Simulation summary

CaScSn6 (space group P4/mmm) / r2SCAN meta-GGA / compression modulus 57 GPa
Ca3Zn2Si4 (space group C2/m) / r2SCAN meta-GGA / compression modulus 65 GPa
Mg4Pt3AuGa2 (space group C2) / DFT (PBEsol) / compression modulus 105 GPa
KNaBaSn (space group F-43m) / PET-OMat-S (machine-learned potential) / compression modulus 17 GPa
Y3InO6 (space group R-3) / r2SCAN meta-GGA / compression modulus 153 GPa
TaMo7 (space group P4/mmm) / HSE06 hybrid DFT / compression modulus 279 GPa
Sc2TaCo (space group Imm2) / DFT (PBEsol) / compression modulus 104 GPa
Zr2Zn2Al (space group Cmmm) / r2SCAN meta-GGA / compression modulus 114 GPa
Fe3Co3Pt2 (space group R-3m) / r2SCAN meta-GGA / compression modulus 200 GPa
AgAl2 (space group P-3m1) / r2SCAN meta-GGA / compression modulus 99 GPa
Cu3Zn2Ga (space group Cmmm) / r2SCAN meta-GGA / compression modulus 133 GPa
YHfCu (space group P4/nmm) / MACE-MPA-0 (machine-learned potential) / compression modulus 74 GPa